Q: What does r2SCAN with spin–orbit coupling give for Sc₅Co₂Te (space group I4/mcm, no. 140)?
A: The spin magnetisation is 0.07 T.